Computed values

löllingite (iron diarsenide), at 10 GPa by PBEsol → longest Fe–neighbour distance in the first coordination sphere 2.316 Å, volume strain εV -5.396 %